Calculated properties

crystal	symmetry	method	result
defect chalcopyrite cadmium selenogallate	#82	PBE+D3	volume of the conventional unit cell 365.7 Å³; number of atoms in the cell 14
Na3TaS4	P-43m	SOGGA	unit cell volume (8 atoms) 322.9 Å³; volume per atom 40.36 Å³
Cu3SSbTe3	#160	HSE	unit cell volume (hexagonal axes) 618.7 Å³; number of formula units Z 3
AsCo4Eu2P3	#38	HSEsol	cell volume 298.5 Å³; number of formula units Z 2
platinum ditelluride	#227	MACE-MPA-0 (machine-learned potential)	unit cell volume 1398 Å³; number of formula units Z 16
LaMoO5	P21/c	r²SCAN	volume of the unit cell 458.9 Å³; number of atoms in the cell 28
AgCuGa2SSeTe2	#1	BEEF-vdW	unit cell volume 213.2 Å³; number of formula units Z 1; volume per atom 26.65 Å³
Gd2MgO6Ti	#14	r²SCAN	cell volume 230.6 Å³; number of formula units Z 2